{"compound": "Mg3Sb2", "space_group": "P-3m1", "method": "SevenNet-0 (machine-learned potential)", "unit cell volume [Å³]": 133.4, "number of atoms in the cell": 5, "volume per atom [Å³]": 26.68}
{"compound": "D023 ZrAl3", "space_group": "I4/mmm", "method": "PET-OMAD-S (machine-learned potential)", "volume of the unit cell (Z = 4) [Å³]": 272.7, "volume per atom [Å³]": 17.05}